According to r2SCAN+rVV10, LuSeCl (Pmmn) has an electron effective mass m* (in-plane) of 0.93 m_e, a DOS effective mass m_d* of the conduction band of 2.1 m_e, an effective conduction band density of states (300 K) of 7.8e+19 per cm³, an energy separation between the two lowest conduction bands of 0.00 eV, an effective hole mass of 0.64 m_e and a m_h* (∥ layers) of 0.43 m_e.
At the r2SCAN+rVV10 level, YPSe3S (P-1) shows an electron effective mass m* (in-plane) of 0.74 m_e, a DOS effective mass m_d* of the conduction band of 1.5 m_e, an effective conduction band density of states (300 K) of 4.5e+19 per cm³, an energy separation between the two lowest conduction bands of 0.40 eV, an effective hole mass of 1.8 m_e and a m_h* (∥ layers) of 1.6 m_e.
According to r2SCAN+rVV10, LaI2Br (Cmcm) has an electron effective mass m* (in-plane) of 2.0 m_e, a DOS effective mass m_d* of the conduction band of 1.8 m_e, an effective conduction band density of states (300 K) of 6.3e+19 per cm³, an energy separation between the two lowest conduction bands of 0.08 eV, an effective hole mass of 0.90 m_e and a m_h* (∥ layers) of 0.66 m_e.
At the r2SCAN+U+rVV10 level, LiCoBr3 (Ama2) shows an electron effective mass m* (in-plane) of 7.3 m_e, a DOS effective mass m_d* of the conduction band of 8.6 m_e, an effective conduction band density of states (300 K) of 6.3e+20 per cm³, an energy difference from the first conduction band to the next with the same spin of 0.00 eV, an effective hole mass of 2.3 m_e and a m_h* (∥ layers) of 1.6 m_e.
At the r2SCAN+rVV10 level, ScBr4 (C2/m) shows an electron effective mass m* (in-plane) of 1.2 m_e, a DOS effective mass m_d* of the conduction band of 4.4 m_e, an effective conduction band density of states (300 K) of 2.3e+20 per cm³, an energy separation between the two lowest conduction bands of 0.75 eV, an effective hole mass of 5.3 m_e and a m_h* (∥ layers) of 8.1 m_e.
According to r2SCAN+rVV10, Ca2(CN2)I2 (C2/m) has an electron effective mass m* (in-plane) of 0.88 m_e, a DOS effective mass m_d* of the conduction band of 1.8 m_e, an effective conduction band density of states (300 K) of 6e+19 per cm³, an energy separation between the two lowest conduction bands of 0.10 eV, an effective hole mass of 0.95 m_e and a m_h* (∥ layers) of 0.67 m_e.
At the r2SCAN+U+rVV10 level, MgCr2F12 (P-1) shows an electron effective mass m* (in-plane) of 10 m_e, a DOS effective mass m_d* of the conduction band of 4.8 m_e, an effective conduction band density of states (300 K) of 2.6e+20 per cm³, an energy difference from the first conduction band to the next with the same spin of 0.02 eV, a separation between the spin-up and spin-down conduction band minima of 0.89 eV and an effective hole mass of 12 m_e.
According to r2SCAN+rVV10, CeBr4 (C2/m) has an electron effective mass m* (in-plane) of 43 m_e, a DOS effective mass m_d* of the conduction band of 40 m_e, an effective conduction band density of states (300 K) of 6.3e+21 per cm³, an energy separation between the two lowest conduction bands of 0.00 eV, an effective hole mass of 3.5 m_e and a m_h* (∥ layers) of 3.0 m_e.